r²SCAN run on MoZnAl2 [I4/mmm] finished: net magnetic moment = 0.00 μB/formula unit